First-principles data

With r2SCAN+rVV10, we obtain for NaBa2O in Cmme an elastic modulus c44 of 6.4 GPa, an elastic modulus c55 of 2.4 GPa and an elastic modulus c66 of 6.7 GPa. Calculations on GaTi2V2S8 in Imm2 with DFT (r2SCAN) yield a shear modulus G of 41.1 GPa, a Young's modulus of 103 GPa, a Poisson's coefficient ν of 0.26, a D_calc of 3.56 g/cm^3, a bulk modulus (K) of 70.6 GPa and a universal anisotropic index of 0.15. Calculations on Mg9Sc2Y in #166 with DFT (r2SCAN) yield an elastic modulus c11 of 85.4 GPa, an elastic modulus c12 of 26.1 GPa, an elastic modulus c13 of 24.4 GPa, an elastic modulus c33 of 81.8 GPa, an elastic modulus c44 of 29.0 GPa and an elastic modulus c14 of 3.0 GPa. Calculations on post-perovskite iron(III) oxide (biaxially strained by -2.4% in the (010) plane) with DFT-PBEsol yield a total magnetic moment per atom of 1.17 μ_B/atom. When unstrained Fe2O3 (γ (maghemite)) is measured, the saturation moment per atom is 0.478 μB.